BeIn₂Se₄ (I-4); r2SCAN+rVV10 shifted to the HSE06 gap; refractive index at 589 nm (across c): 2.93; refractive index at 589 nm (along c): 2.78
TaNb2MoS8 (P-6m2), +4.5% uniaxial strain along [1-100]; r2SCAN+D3(BJ); lattice constant a: 3.389 Å; lattice constant c: 24.33 Å; density: 5.084 g/cm³; mean distance to the nearest neighbour: 2.453 Å; shortest distance from Mo to its first shell of neighbours: 2.427 Å; longest distance from Mo to its first shell of neighbours: 2.478 Å